DFT results

- Cd23 Th6 in Fm-3m: r2SCAN, quasi-harmonic to first order, at constant pressure, with the electrons' part, if any heat capacity at constant pressure at 300 K (r2SCAN) 745 J/(mol K)